Sr3Si2As4 [C2/c] by the RPA on formation and cohesion (on r2SCAN's orbitals) => ACFDT-RPA formation energy -0.95 eV per atom
Ti6VAl3 [P2_1/m] by r2SCAN => ΔEf -0.3 eV per atom
amorphous 70SnO2-30MgO (mol%) by r2SCAN+rVV10 (remark: a learned potential made the glass) => material density 5.840 g/cm³, tensile modulus 131.439 GPa, average cation coordination 5.659, mean nearest-neighbour bond distance 2.063 angstrom, formation energy per atom -2.022 eV per atom
BaCaAu2As2 [Pnnm] by r2SCAN+rVV10 => D_calc 8.10 g/cm³, decomposition energy ΔEd (compound minus competing phases) 41 meV atom⁻¹, E_coh per atom 4.03 eV per atom, density of states at the Fermi level 0.03 per eV per atom
Pb3(SeO3)2Cl2 [C2/c] by r2SCAN => shear elastic modulus 18.1 GPa, tensile modulus 45.4 GPa, Poisson ratio 0.26, D_calc 6.35 g/cm³, bulk modulus B 27.3 GPa, universal anisotropic index 1.2
Cd5Se4S [P3m1] by r2SCAN+rVV10 => C11 75.3 GPa, C12 48.3 GPa, C13 41.5 GPa, C33 85.5 GPa, C44 12.3 GPa, C14 -0.3 GPa
Ba4SrAu2S7O [Cm], biaxially strained by +3% in the (100) plane by PET-MAD-S 1.6 (machine-learned potential) => minimum optical phonon frequency ω_min at the Γ point (imaginary modes negative) 45.44 cm-1
CsTe2O6 [R-3m] by r2SCAN => rms displacement of Cs along c at 298 K 0.141 angstrom, u_rms,⊥c(Cs, 298 K) 0.144 angstrom, rms displacement of Te along c at 298 K 0.062 angstrom, u_rms,⊥c(Te, 298 K) 0.059 angstrom, rms displacement of O along c at 298 K 0.101 angstrom, u_rms,⊥c(O, 298 K) 0.096 angstrom
AgScSeS [Cm] by r2SCAN => principal EFG component Vzz at the Ag site 4.89 ×10²¹ V/m², asymmetry parameter of the electric field gradient at Ag 0.23, principal EFG component Vzz at the Sc site -0.199 ×10²¹ V/m², asymmetry parameter of the electric field gradient at Sc 0.96, magnitude of e²qQ/h at the Sc site 1.06 MHz, highest Sc NQR frequency 0.204 MHz
NiCl2 [P6_3mc], two-dimensional structure, 1L by rVV10 => energy of cleavage 0.3 J/m²
CoAuCu2In8 [I4/mmm] by PET-OMat-S (machine-learned potential) (remark: without LO-TO splitting) => highest-frequency Γ mode without LO–TO splitting 185 cm-1
La2ZrPt4Ga3 [P-4m2] by r2SCAN => N(EF) with SOC 0.68 per eV per atom
FrRbI2 [R-3m] by r2SCAN+rVV10 => energy above the ground-state hull 32 meV atom⁻¹, D_calc 4.33 g/cm³, formation enthalpy with spin-orbit coupling -1.683 eV per atom
BaTe2 [C2/m] by r2SCAN+rVV10 => energy above the ground-state hull 85 meV atom⁻¹, E_coh per atom 3.76 eV per atom, D_calc 5.43 g/cm³, formation enthalpy with spin-orbit coupling -1.342 eV per atom
Mg5CdO6 [C2/m], v_Mg^0 defect, 4h position, fractional coordinates 0, 0.17, 0.5, under magnesium-rich conditions by r2SCAN => formation enthalpy 8.0 eV
LiAg3I4 [I-42m] by r2SCAN => ΔEf -0.7 eV per atom